r2SCAN+rVV10 with HSE06 band edges predicts that a vanadium dopant on a gallium site in Al1 Ga7 Sb8 [No. 216] (site 24g at 0.0 0.25 0.25, in the growth that favours it most) (remark: further charges may be stable) has a formation energy (charge 0, Fermi level at VBM) of 1.35 eV and a formation energy (charge -1, Fermi level at VBM) of 2.05 eV.
r2SCAN with HSE06 band edges gives a tin dopant on a bismuth site (Sn(Bi)) in Ba1 Bi1 O6 Sb1 [No. 163] (in equilibrium with the phases into which the crystal would decompose) (remark: further charges may be stable) a formation energy (charge 0, Fermi level at VBM) of 1.22 eV and a formation energy (charge -1, Fermi level at VBM) of 2.94 eV.
r2SCAN with HSE06 band edges predicts that a nitrogen dopant on an oxygen site (N(O)) in zirconium titanate [No. 13] (site 4g at 0.26 0.44 0.99, in the growth that favours it most) (remark: further charges may be stable) has a formation energy (charge +3, Fermi level at VBM) of -3.18 eV, a formation energy (charge +2, Fermi level at VBM) of -1.11 eV, a formation energy (charge +1, Fermi level at VBM) of 0.81 eV, a formation energy (charge 0, Fermi level at VBM) of 2.80 eV and a formation energy (charge -1, Fermi level at VBM) of 4.36 eV.
r2SCAN with HSE06 band edges predicts that a uranium-site vacancy (V(U)) in Li4 O5 U1 [No. 87] (in the growth that favours it most) has a formation energy (charge -4, Fermi level at VBM) of 16.69 eV, a formation energy (charge -5, Fermi level at VBM) of 19.97 eV and a formation energy (charge -6, Fermi level at VBM) of 23.69 eV.
r2SCAN with HSE06 band edges predicts that a nitrogen dopant on an oxygen site (N(O)) in Ba(ClO3)2·H2O [No. 15] (site 8f at 0.12 0.36 0.12, in equilibrium with the phases into which the crystal would decompose) has a formation energy (charge +1, Fermi level at VBM) of 4.80 eV, a formation energy (charge 0, Fermi level at VBM) of 6.05 eV and a formation energy (charge -1, Fermi level at VBM) of 8.95 eV.
r2SCAN with HSE06 band edges gives an oxygen-on-silicon antisite defect (O(Si)) in orthorhombic antiperovskite Ca3SiO [No. 62] (in the growth that favours it most) (remark: further charges may be stable) a formation energy (charge +1, Fermi level at VBM) of 2.16 eV and a formation energy (charge 0, Fermi level at VBM) of 2.55 eV.
r2SCAN+rVV10 with HSE06 band edges predicts that I on Te's site in TlAgTe [Pnma] (in the growth that favours it most) has a formation energy (charge +1, Fermi level at VBM) of 0.17 eV and a formation energy (charge 0, Fermi level at VBM) of 1.26 eV.
r2SCAN with HSE06 band edges predicts that an yttrium-site vacancy (V(Y)) in yttrium oxide fluoride [No. 62] (in the growth that favours it most) (remark: further charges may be stable) has a formation energy (charge -3, Fermi level at VBM) of 11.69 eV.
r2SCAN with HSE06 band edges gives hydrogen in an interstitial position (H(i)) in skutterudite Ge3Ir2S3 (in the growth that favours it most) a formation energy (charge +1, Fermi level at VBM) of 1.29 eV and a formation energy (charge -1, Fermi level at VBM) of 1.78 eV.
r2SCAN with HSE06 band edges predicts that F on O's site in B-type Sc2O3 [C2/m] (site 4i at 0.03 0 0.66, in the growth that favours it most) (remark: further charges may be stable) has a formation energy (charge +1, Fermi level at VBM) of -4.15 eV.
r2SCAN with HSE06 band edges gives a lanthanum dopant on a strontium site (La(Sr)) in Ge1 Li2 S4 Sr1 [No. 121] (in the growth that favours it most) (remark: further charges may be stable) a formation energy (charge +1, Fermi level at VBM) of -1.50 eV and a formation energy (charge -1, Fermi level at VBM) of 4.69 eV.
r2SCAN with HSE06 band edges predicts that a barium dopant on a potassium site (Ba(K)) in potassium metaphosphate [No. 14] (site 4e at 0.31 0.74 0.9, in the growth that favours it most) has a formation energy (charge +1, Fermi level at VBM) of -3.39 eV, a formation energy (charge 0, Fermi level at VBM) of 2.49 eV and a formation energy (charge -1, Fermi level at VBM) of 7.36 eV.